Computed values

## Sr3P14 (P2_1/c)
DFT-r2SCAN results
magnetic moment: 0.00 μB per formula unit

## In12Sb3AsO28 (C2/m)
DFT-HSE06 results
net magnetic moment: 0.00 μB per formula unit

## KNaO (P4/nmm)
DFT-r2SCAN results
net moment per formula unit: 0.00 μB

## NaPb14GdS16 (Fmm2)
r2SCAN+rVV10 results
remark: the magnetic order is undecided
magnetic moment per formula unit: 7.00 μB

## T′-Nd2CuO4
SCAN results
remark: in its own antiferromagnetic order; 4f moments left out
magnetic moment: 0.00 μB per formula unit

## Cs4BiCl (I4_1/amd)
r2SCAN+rVV10 results
magnetic moment: 0.00 μB/formula unit

## V2Co4PtGeSi4 (I4mm)
DFT-r2SCAN results
remark: another spin order may be lower
magnetic moment: 3.10 μB/formula unit

## LiCl (F-43m)
DFT-r2SCAN results
magnetic moment per formula unit: 0.00 μB

## CsMnBr2Cl2 (R-3)
DFT-r2SCAN results
magnetic moment: 4.00 μB/formula unit

## ReSTe (P-6m2)
DFT-PBEsol results
magnetic moment per formula unit: 0.00 μB

## BaYMn2O5 (P4/mmm)
DFT-r2SCAN results
remark: not the ground state
net magnetic moment: 8.70 μB/formula unit

## ThOsBr (P6_3/mmc)
r2SCAN+rVV10 results
magnetic moment: 0.58 μB per formula unit

## Pb2PoSe (P4/mmm)
r2SCAN+rVV10 results
total magnetic moment: 0.00 μB per formula unit

## TbMg2Ni (Cmcm)
DFT-r2SCAN results
remark: 4f moments left out
net moment: 0.00 μB per formula unit

## WRe3C2 (P-6m2)
DFT-r2SCAN results
total spin moment: 0.00 μB per formula unit

## FeGa (Cmcm)
DFT-r2SCAN results
remark: not the ground state
total magnetic moment per formula unit: 2.32 μB